Simulation summary

Q: What does PBEsol+DMFT give for orthorhombic titanium monosilicide (TiSi) (space group Cmmm, no. 65) (+1% axial strain in the [001] direction)?
A: The electronic specific heat coefficient is 2.878 mJ/(mol K²).

Task: estimate the PBEsol+DMFT result for hexagonal FeNZr2 (space group P63/mmc, no. 194).
Answer: electronic specific heat coefficient 10.248 mJ/(mol K²)

Task: estimate the PBEsol+DMFT result for a slab model of the (100) surface of nickel disulfide (NiS2) (approximately 9 Å thick, with Te on the outermost S sites).
Answer: electronic specific heat coefficient 6.252 mJ/(mol K²)

Q: What does PBEsol+DMFT give for cubic IrRuScZr (space group F-43m, no. 216)?
A: The electronic specific heat coefficient is 3.768 mJ/(mol K²).

Task: estimate the PBEsol+DMFT result for cubic FeMnMoZn (space group F-43m, no. 216) (under biaxial strain of -1.5% in the (001) plane).
Answer: electronic specific heat coefficient 29.272 mJ/(mol K²)

Q: What does PBEsol+DMFT give for HfCoAl5 (space group P4/mmm)?
A: The electronic specific heat coefficient is 6.132 mJ/(mol K²).

Task: estimate the PBEsol+DMFT result for rhombohedral manganese(III) sulfide (Mn2S3) (space group R-3c, no. 167) (-1.5% (0001) biaxial strain, out-of-plane dimension fixed).
Answer: electronic specific heat coefficient 69.50 mJ/(mol K²)

Task: estimate the PBEsol+DMFT result for orthorhombic Hf4Mn (space group Ibam, no. 72).
Answer: electronic specific heat coefficient 20.640 mJ/(mol K²)

Task: estimate the PBEsol+DMFT result for tetragonal CaORh (space group P42/mmc, no. 131) (lattice parameters set to CaRhN values).
Answer: electronic specific heat coefficient 8.796 mJ/(mol K²)

Task: estimate the PBEsol+DMFT result for tetragonal HfNi2Si2 (space group I4/mmm, no. 139) (-0.75% axial strain in the [100] direction).
Answer: electronic specific heat coefficient 5.690 mJ/(mol K²)

Q: What does PBEsol+DMFT give for the (110) face of cubic CoGa2Ru (space group Fm-3m, no. 225) (4.1-Å-thick slab)?
A: The electronic specific heat coefficient is 65.20 mJ/(mol K²).

Q: What does PBEsol+DMFT give for tetragonal MoRu6Ti (space group P4/mmm, no. 123)?
A: The electronic specific heat coefficient is 26.280 mJ/(mol K²).